Computed values

DFT-r2SCAN run on NbCa6O8 [Fm-3m, No. 225] finished: bulk over shear modulus = 1.54, longitudinal sound speed = 7.59 km/s, transverse sound speed = 4.48 km/s, mean sound speed = 4.96 km/s, Debye temperature = 609 K, minimum lattice thermal conductivity = 1.6 W/(m K)
DFT-r2SCAN run on La2MgRuO6 [R-3] finished: hole mass (in the ab plane) = 8.5 m_e, hole mass (along c) = 2.3 m_e